DFT results

- amorphous HfO2, interstitial Pt: HSE (remark: this method missed its lab check; a learned potential made the glass; often inside a band) standard deviation of the site distribution of vertical levels for the +3 to +4 transition, referenced to the valence band top 0.26 eV, standard deviation of the site distribution of vertical levels for the +2 to +3 transition, referenced to the valence band top 0.16 eV